| Compound | Symmetry | Case | Method | Theoretical E_gap [eV] |
|---|---|---|---|---|
| MnAu2Zn | Fm-3m | (110) surface, 8.9 Å film | r²SCAN+rVV10 | 0.0 |